Calculated properties

Calculations on Tl4Ta2S11 (P-1) with r2SCAN, corrected for spin-orbit coupling yield a formation energy per atom of -0.6 eV per atom. With r2SCAN, we obtain for Zr5Fe2Au (I4/mcm) a formation energy per atom of -0.2 eV per atom. Calculations on Co2PdGa3 (P-3m1, trigonal) with r2SCAN yield a formation energy per atom of -0.3 eV per atom. Calculations on K3TlCe2Se6 (C2/m, monoclinic) with r2SCAN+rVV10 yield a formation energy per atom of -1.6 eV per atom. Calculations on ZnGe2Se (Pmn21, orthorhombic) with HSE06 yield a formation energy per atom of -0.3 eV per atom. Calculations on ordered Zr0.2Ti0.8Ru (P4/mmm, tetragonal) with r2SCAN yield a formation energy per atom of -0.8 eV per atom. With r2SCAN, we obtain for ZrCo4Al (F-43m) a formation energy per atom of -0.3 eV per atom. With r2SCAN, we obtain for Gd3SbO3 (C2/m, monoclinic) a formation energy per atom of -3.0 eV per atom.